Calculated properties

r²SCAN+U predicts that RbPu3O9 (P-1) has an energy above hull of 164 meV/atom, a states at Fermi level of 0.06 per eV per atom, an unenhanced Sommerfeld coefficient of 1.9 mJ/(mol K²), a density of 6.89 g/cm³ and a states at Fermi level with spin-orbit coupling of 0.07 per eV per atom. r²SCAN gives Zr7Ag (Fm-3m) an energy above hull of 142 meV/atom, a cohesive energy of 5.23 eV/atom, a states at Fermi level of 1.75 per eV per atom, an unenhanced Sommerfeld coefficient of 32.96 mJ/(mol K²) and a density of 6.92 g/cm³. r²SCAN predicts that Ta4Rh5Ga (Pmmm) has an energy above hull of 70 meV/atom, a cohesive energy of 6.72 eV/atom, a states at Fermi level of 0.68 per eV per atom, an unenhanced Sommerfeld coefficient of 16.1 mJ/(mol K²), a density of 14.19 g/cm³ and a formation energy with spin-orbit coupling of -0.534 eV/atom. r²SCAN gives CaIr6Ge3Si (P-6m2) an energy above hull of 0.0 meV/atom, a cohesive energy of 6.14 eV/atom, a states at Fermi level of 0.31 per eV per atom, an unenhanced Sommerfeld coefficient of 8.0 mJ/(mol K²), a density of 14.13 g/cm³ and a formation energy with spin-orbit coupling of -0.556 eV/atom. r²SCAN predicts that CaMg3Rh (P2_1/m) has an energy above hull of 68 meV/atom, a cohesive energy of 2.79 eV/atom, a states at Fermi level of 0.44 per eV per atom, an unenhanced Sommerfeld coefficient of 5.15 mJ/(mol K²) and a density of 3.15 g/cm³. r²SCAN predicts that Ca4PdCu3 (Pmm2) has an energy above hull of 8 meV/atom, a cohesive energy of 3.28 eV/atom, a states at Fermi level of 0.40 per eV per atom, an unenhanced Sommerfeld coefficient of 7.60 mJ/(mol K²) and a density of 4.03 g/cm³. r²SCAN gives Sc3Ni2Ge3 (Cmcm) an energy above hull of 4 meV/atom, a cohesive energy of 4.99 eV/atom, a states at Fermi level of 0.34 per eV per atom, an unenhanced Sommerfeld coefficient of 6.40 mJ/(mol K²) and a density of 5.95 g/cm³. r²SCAN gives Ba2Pd4CuSb3 (P-4m2) an energy above hull of 26 meV/atom, a cohesive energy of 3.95 eV/atom, a states at Fermi level of 0.48 per eV per atom, an unenhanced Sommerfeld coefficient of 11.4 mJ/(mol K²), a density of 8.03 g/cm³ and a formation energy with spin-orbit coupling of -0.750 eV/atom. r²SCAN+U gives CuMnRuO6 (P-31c) an energy above hull of 65 meV/atom, a states at Fermi level of 0.44 per eV per atom, an unenhanced Sommerfeld coefficient of 9.45 mJ/(mol K²) and a density of 5.88 g/cm³. r²SCAN predicts that ZnGa8Al6 (P-3) has an energy above hull of 126 meV/atom, a cohesive energy of 2.92 eV/atom, a states at Fermi level of 0.30 per eV per atom, an unenhanced Sommerfeld coefficient of 10.5 mJ/(mol K²) and a density of 4.82 g/cm³. r²SCAN predicts that CaNiSi (P2_13) has an energy above hull of 13 meV/atom, a cohesive energy of 4.38 eV/atom, a states at Fermi level of 0.20 per eV per atom, an unenhanced Sommerfeld coefficient of 1.44 mJ/(mol K²) and a density of 3.71 g/cm³. r²SCAN predicts that La5V3O7S6 (Pmmn) has an energy above hull of 0.0 meV/atom, a cohesive energy of 6.19 eV/atom, a states at Fermi level of 0.31 per eV per atom, an unenhanced Sommerfeld coefficient of 15.3 mJ/(mol K²) and a density of 5.45 g/cm³.